NbRh in P4/mmm | HISS | unit cell volume (Z = 1) 30.63 Å³
BaCrSe₂F in P2₁/m | r²SCAN | cell volume (Z = 2) 230.4 Å³ | volume per atom 23.04 Å³
Sc2Sn in I4/mmm | GGA-PBEsol | cell volume V (Z = 2) 133.6 Å³
Hf2Ni3Si4 in Cmce | r²SCAN | volume of the unit cell 476.4 Å³ | number of atoms in the cell 36
Zn₂SnGeP₄ in I4̄ | r²SCAN | unit cell volume 339.7 Å³ | number of formula units Z 2
Ca₂Pt₃In₅ in Cmc2₁ | r²SCAN | conventional cell volume (Z = 4) 876.0 Å³
SrTmInBr6 in P-31c | r2SCAN+rVV10 | volume of the conventional unit cell (Z = 2) 654.3 Å³ | volume per atom 36.35 Å³
SrMgCl₄ in I4₁/a | r2SCAN+rVV10 | unit cell volume (Z = 4) 615.6 Å³